Simulation summary

Q: What does GGA-PBEsol give for Ba3SnTe4 (space group Pm-3m)?
A: The theoretical band gap is 0.91 eV.

Q: What does RPBE give for I1 Li1 (space group Fm-3m, #225)?
A: The theoretical band gap is 4.21 eV.
When it is measured, the band gap is 6.1 eV (rock salt, mostly low-temperature values).